RaWN3 [#12] was studied in HSE06, where its calculated direct gap E_g^dir equals 2.16 eV, its calculated E_gap with SO coupling equals 2.05 eV and its calculated minimum vertical band gap in the presence of SOC equals 2.14 eV. CsPaOS2 [P21/m] (at 300 K) was studied in r2SCAN+rVV10, where its size of cubic forces relative to harmonic forces in per cent for classical thermal motion equals 19, its percentage contribution of four-phonon processes to the scattering of heat-carrying phonons equals 22 and its coherence contribution to lattice thermal conductivity in percent equals 9. Within r2SCAN+U, Pb3Fe2(PO4)4 [#14] is found to have a mean Bader basin volume V_Bader of Pb of 23.6 Å³, a mean Bader basin volume V_Bader of Fe of 7.6 Å³, a mean Bader basin volume V_Bader of P of 2.8 Å³ and a mean Bader basin volume V_Bader of O of 14.9 Å³. K2TaVO6 [P4mm] was studied in HSE06, where its calculated direct gap E_g^dir equals 2.05 eV, its calculated E_gap with SO coupling equals 2.03 eV and its calculated minimum vertical band gap in the presence of SOC equals 2.05 eV. Sulfur-site chlorine (site 4 of 4) in a sheet of Hf3TiS4Se4 (1 out of 12) was studied in r2SCAN+rVV10, where its vacuum work function equals 5.25 eV. TiNi5P [#123] was studied in PET-OMat-S (machine-learned potential), where its enthalpy of formation equals -0.50 eV atom⁻¹. Sr2CaBN3 [#123] was studied in r2SCAN, where its Sr-projected mean phonon frequency equals 145 cm⁻¹, its Ca-projected mean phonon frequency equals 166 cm⁻¹, its B-projected mean phonon frequency equals 759 cm⁻¹ and its N-projected mean phonon frequency equals 432 cm⁻¹. Within r2SCAN, La2Ir4GeP3 [P-4m2] is found to have a plasma energy of 3.48 eV, a Fermi velocity v_F (rms) of 3.81 ×10⁵ m/s, a ρ·λ of 17.3 ×10⁻¹⁶ Ω m², a lowest plasma frequency ω_p of 2.14 eV, a maximum plasma frequency of 3.98 eV and a resistivity–mean free path product along the best axis of 13.6 ×10⁻¹⁶ Ω m². Within HSE06+SOC, the junction between GaN and In0.25Al0.6875Ga0.0625N on GaN(0001) is found to have a calculated band gap of GaN of 3.223 eV and a calculated band gap of In0.25Al0.6875Ga0.0625N of 3.495 eV. Within r2SCAN, Ni5Ga [#65] is found to have an electric field gradient (EFG) V_zz at gallium nuclei of -0.36 ×10²¹ V/m², a Ga-site field-gradient asymmetry parameter of 0.73, a Ga NQCC (absolute value) of 1.49 MHz and a highest Ga NQR frequency of 0.809 MHz. The (10-10) surface plane of Rb2AgCoCl6 [#164] (17.8 Å slab) was studied in N12-SX, where its calculated bandgap energy equals 2.71 eV. Within r2SCAN+U, CsLaCuO3 [#12] is found to have an average Bader charge of Cs of 0.81 e, an average Bader charge of La of 2.09 e, an average Bader charge of Cu of 0.98 e and an average Bader charge of O of -1.29 e.